* OScZn [P4/nmm]: r2SCAN total magnetic moment 0.00 μB/formula unit
* La2Pd3Cu14 [R-3m]: r2SCAN total magnetic moment 0.00 μB/formula unit
* Co2TiO4 [Cmmm]: r²SCAN+U+rVV10 total magnetic moment 0.00 μB/formula unit
* CoCu2Ni3 [P3m1]: HSEsol (remark: another spin order may be lower) total magnetic moment 4.31 μB/formula unit
* Ba2NiO3PSc [P4/nmm]: r2SCAN total magnetic moment 0.00 μB/formula unit
* Li6MgO4 [R-3m]: r2SCAN total magnetic moment 0.00 μB/formula unit
* N11Ta3Zr5 [Cm]: r2SCAN total magnetic moment 0.00 μB/formula unit
* Am2Gd3O10 [C2/m]: r2SCAN total magnetic moment 28.00 μB/formula unit